## cesium lead fluoride (110) [Pm-3m] covered by carbon(0001) [P63/mmc]
r2SCAN+rVV10 results
remark: this method failed a lab check: work of separation
W_sep: 0.24 J/m^2